DFT results

According to r2SCAN+rVV10, GaAl2Sb3 (Cc) (at 600 K) has a frequency below which phonons contribute 50% of κL of 34 cm^-1 and a frequency below which phonons contribute 90% of κL of 82 cm^-1.
At the DFT (r2SCAN) level, Zn2SiS4 (I-42m, no. 121) (absolute temperature 600 K) shows a frequency below which phonons contribute 50% of κL of 48 cm^-1 and a frequency below which phonons contribute 90% of κL of 79 cm^-1.
At the DFT (r2SCAN) level, the gold gallium sulfide AuGaS2 (R-3m, no. 166) (absolute temperature 600 K) shows a frequency below which phonons contribute 50% of κL of 43 cm^-1 and a frequency below which phonons contribute 90% of κL of 158 cm^-1.
According to r2SCAN+U, BiVO(PO4) (P-1) (at 600 K) has a frequency below which phonons contribute 50% of κL of 43 cm^-1 and a frequency below which phonons contribute 90% of κL of 178 cm^-1.
According to r2SCAN+rVV10, beta-hafnium nitride iodide (absolute temperature 300 K) has a frequency below which phonons contribute 50% of κL of 69 cm^-1 and a frequency below which phonons contribute 90% of κL of 124 cm^-1.
According to DFT (r2SCAN), LaAl(PO4)2 (P-3, no. 147) (absolute temperature 600 K) has a frequency below which phonons contribute 50% of κL of 183 cm^-1 and a frequency below which phonons contribute 90% of κL of 548 cm^-1.
At the DFT (r2SCAN) level, ErAsTe (Pnma, no. 62) (absolute temperature 300 K) shows a frequency below which phonons contribute 50% of κL of 53 cm^-1 and a frequency below which phonons contribute 90% of κL of 112 cm^-1.
According to r2SCAN+rVV10, Ag2As2Se5 (C2/m) (at 300 K) has a frequency below which phonons contribute 50% of κL of 32 cm^-1 and a frequency below which phonons contribute 90% of κL of 132 cm^-1.
At the r2SCAN+rVV10 level, PtP2S6 (R3) (at 300 K) shows a frequency below which phonons contribute 50% of κL of 50 cm^-1 and a frequency below which phonons contribute 90% of κL of 87 cm^-1.
At the r2SCAN+rVV10 level, TeSe (P1, no. 1) (absolute temperature 300 K) shows a frequency below which phonons contribute 50% of κL of 30 cm^-1 and a frequency below which phonons contribute 90% of κL of 54 cm^-1.
At the DFT (r2SCAN) level, Ga2GeO4F2 (Pnma, no. 62) (absolute temperature 600 K) shows a frequency below which phonons contribute 50% of κL of 64 cm^-1 and a frequency below which phonons contribute 90% of κL of 168 cm^-1.
At the r2SCAN+U level, lithium iron(III) oxide (Pna2_1, no. 33) (absolute temperature 600 K) shows a frequency below which phonons contribute 50% of κL of 76 cm^-1 and a frequency below which phonons contribute 90% of κL of 183 cm^-1.
According to r2SCAN+rVV10, Mg5TeSe4 (I-4m2) (at 300 K) has a frequency below which phonons contribute 50% of κL of 50 cm^-1 and a frequency below which phonons contribute 90% of κL of 97 cm^-1.
According to r2SCAN+U, the lanthanum manganese gallium oxide La2MnGaO6 (P2_1/c, no. 14) (absolute temperature 600 K) has a frequency below which phonons contribute 50% of κL of 55 cm^-1 and a frequency below which phonons contribute 90% of κL of 342 cm^-1.
At the DFT (r2SCAN) level, the calcium magnesium tin oxide CaMgSnO4 (Imma, no. 74) (absolute temperature 600 K) shows a frequency below which phonons contribute 50% of κL of 72 cm^-1 and a frequency below which phonons contribute 90% of κL of 227 cm^-1.
According to DFT (r2SCAN), SrLu2O4 (Fd-3m) (at 600 K) has a frequency below which phonons contribute 50% of κL of 45 cm^-1 and a frequency below which phonons contribute 90% of κL of 124 cm^-1.
According to r2SCAN+U, GaGeMoO6 (P4_2nm, no. 102) (absolute temperature 300 K) has a frequency below which phonons contribute 50% of κL of 94 cm^-1 and a frequency below which phonons contribute 90% of κL of 234 cm^-1.
According to r2SCAN+U, Cr(PO4)F (C2/c, no. 15) (absolute temperature 300 K) has a frequency below which phonons contribute 50% of κL of 99 cm^-1 and a frequency below which phonons contribute 90% of κL of 301 cm^-1.
According to r2SCAN+U, Mn3Ga2O8 (C2/m) (at 300 K) has a frequency below which phonons contribute 50% of κL of 76 cm^-1 and a frequency below which phonons contribute 90% of κL of 217 cm^-1.
According to r2SCAN+rVV10, GeAsSe (C2/m) (at 600 K) has a frequency below which phonons contribute 50% of κL of 53 cm^-1 and a frequency below which phonons contribute 90% of κL of 111 cm^-1.
At the r2SCAN+U level, CoTiTeO6 (P-31c, no. 163) (absolute temperature 600 K) shows a frequency below which phonons contribute 50% of κL of 71 cm^-1 and a frequency below which phonons contribute 90% of κL of 264 cm^-1.
According to DFT (r2SCAN), melilite-type Sm2Be2GeO7 (absolute temperature 300 K) has a frequency below which phonons contribute 50% of κL of 52 cm^-1 and a frequency below which phonons contribute 90% of κL of 129 cm^-1.
At the r2SCAN+rVV10 level, AgCuSb2Se4 (C2, no. 5) (absolute temperature 300 K) shows a frequency below which phonons contribute 50% of κL of 24 cm^-1 and a frequency below which phonons contribute 90% of κL of 83 cm^-1.
At the r2SCAN+rVV10 level, 1T-TiTe2 (P-3m1) (at 600 K) shows a frequency below which phonons contribute 50% of κL of 52 cm^-1 and a frequency below which phonons contribute 90% of κL of 99 cm^-1.